When Ag2Al2SeS3 in C2, No. 5 is calculated with DFT (r2SCAN), the average bond length from Se to its 4 closest atoms is 2.529 Å and the average bond length from S to its 4 closest atoms is 2.411 Å.